Computed values

Task: estimate the PET-OMat-S (machine-learned potential) result for CsCl-type AgLi (Pm$\bar{3}$m).
Answer: unit cell volume 32.20 Å³ and number of formula units Z 1